DFT results

* Rh₂CuZn₄Sn [R3m]: r2SCAN ρ_calc 9.47 g/cc, atomization energy per atom 3.25 eV atom⁻¹, density of states at the Fermi energy 0.26 per eV per atom
* CsLuSI₂ [Pnma]: PBE ρ_calc 4.85 g/cc, energy above the lowest-energy combination of other phases 47 meV per atom, atomization energy per atom 3.75 eV atom⁻¹